First-principles data

* Fr$_2$NaScAt$_6$ [#225]: r2SCAN+rVV10 distance to the convex hull 24 meV atom⁻¹, density 6.42 g cm⁻³, ΔH$_f$ (incl. SOC) -1.222 eV per atom
* Ba$_3$MnSn$_2$O$_9$ [#164]: r2SCAN+U distance to the convex hull 49 meV atom⁻¹, density 7.04 g cm⁻³, ΔH$_f$ (incl. SOC) -2.495 eV per atom
* Rb$_2$ReBr$_5$Cl [#107]: r2SCAN+rVV10 distance to the convex hull 3 meV atom⁻¹, atomisation energy per atom 3.34 eV per atom, density 4.76 g cm⁻³, ΔH$_f$ (incl. SOC) -1.285 eV per atom
* C15H10AgN5O4 [P21]: r2SCAN+rVV10 distance to the convex hull 354 meV atom⁻¹, atomisation energy per atom 5.15 eV per atom, density 1.97 g cm⁻³
* lithium triniobate [#8]: r²SCAN distance to the convex hull 63 meV atom⁻¹, atomisation energy per atom 6.43 eV per atom, density 4.30 g cm⁻³
* CuCdPtO$_4$ [#74]: r2SCAN+U distance to the convex hull 10 meV atom⁻¹, density 8.42 g cm⁻³, ΔH$_f$ (incl. SOC) -0.975 eV per atom
* IrCdTlH$_6$ [#149]: r²SCAN distance to the convex hull 0.0 meV atom⁻¹, atomisation energy per atom 2.76 eV per atom, density 7.28 g cm⁻³, ΔH$_f$ (incl. SOC) -0.043 eV per atom
* Fr3BiO4 [P-1]: r2SCAN+rVV10 distance to the convex hull 0.0 meV atom⁻¹, density 7.82 g cm⁻³, ΔH$_f$ (incl. SOC) -1.356 eV per atom
* GaGeO$_3$ [#162]: r²SCAN distance to the convex hull 44 meV atom⁻¹, atomisation energy per atom 4.87 eV per atom, density 5.08 g cm⁻³
* Mn$_2$IrS$_6$ [#2]: r2SCAN+rVV10 distance to the convex hull 64 meV atom⁻¹, atomisation energy per atom 4.31 eV per atom, density 4.91 g cm⁻³, ΔH$_f$ (incl. SOC) -0.647 eV per atom
* KCa$_2$Ta$_3$O$_{10}$ [#123]: r²SCAN distance to the convex hull 71 meV atom⁻¹, atomisation energy per atom 6.71 eV per atom, density 5.98 g cm⁻³, ΔH$_f$ (incl. SOC) -3.129 eV per atom
* K$_2$Cu$_2$HfSe$_4$ [#12]: r²SCAN distance to the convex hull 1 meV atom⁻¹, atomisation energy per atom 4.03 eV per atom, density 5.56 g cm⁻³, ΔH$_f$ (incl. SOC) -1.144 eV per atom
* Cs$_2$GaBSe$_4$ [#5]: r2SCAN+rVV10 distance to the convex hull 51 meV atom⁻¹, atomisation energy per atom 3.66 eV per atom, density 4.40 g cm⁻³
* Ba$_2$MnPuS$_5$ [#36]: r2SCAN+rVV10 distance to the convex hull 12 meV atom⁻¹, atomisation energy per atom 4.98 eV per atom, density 5.20 g cm⁻³, ΔH$_f$ (incl. SOC) -1.992 eV per atom
* Rb$_3$Cd$_2$Cl$_4$F$_3$ [#44]: r2SCAN+rVV10 distance to the convex hull 40 meV atom⁻¹, atomisation energy per atom 3.36 eV per atom, density 3.86 g cm⁻³
* Rb$_2$ZrTe$_3$ [#15]: r2SCAN+rVV10 distance to the convex hull 10 meV atom⁻¹, atomisation energy per atom 3.73 eV per atom, density 4.36 g cm⁻³, ΔH$_f$ (incl. SOC) -1.203 eV per atom
* KCdCrF$_6$ [#163]: r2SCAN+U distance to the convex hull 24 meV atom⁻¹, density 3.56 g cm⁻³
* strontium yttrium oxide [#63]: r²SCAN distance to the convex hull 32 meV atom⁻¹, atomisation energy per atom 6.65 eV per atom, density 5.26 g cm⁻³; vs expt.: SrY2O4 (Pnma): density 5.28 g/cm³ (polycrystal, 298 K, 98.8% dense, geometric measurement)
* Ni$_2$Fe$_3$Cr(PO$_4$)$_6$ [#146]: r2SCAN+U distance to the convex hull 42 meV atom⁻¹, density 3.54 g cm⁻³
* Li$_3$ReH$_6$ [#36]: r²SCAN distance to the convex hull 27 meV atom⁻¹, atomisation energy per atom 2.96 eV per atom, density 4.55 g cm⁻³, ΔH$_f$ (incl. SOC) -0.317 eV per atom
* Ba2Ca2BiSbSe [I4mm]: r2SCAN+rVV10 distance to the convex hull 55 meV atom⁻¹, atomisation energy per atom 3.91 eV per atom, density 4.88 g cm⁻³, ΔH$_f$ (incl. SOC) -1.483 eV per atom
* Na$_2$In$_2$Te$_3$S [#5]: r2SCAN+rVV10 distance to the convex hull 39 meV atom⁻¹, atomisation energy per atom 3.06 eV per atom, density 4.25 g cm⁻³, ΔH$_f$ (incl. SOC) -0.785 eV per atom
* SrCoF$_6$ [#148]: r2SCAN+U distance to the convex hull 38 meV atom⁻¹, density 3.95 g cm⁻³
* CsGeP [#186]: r2SCAN+rVV10 distance to the convex hull 109 meV atom⁻¹, atomisation energy per atom 3.13 eV per atom, density 4.62 g cm⁻³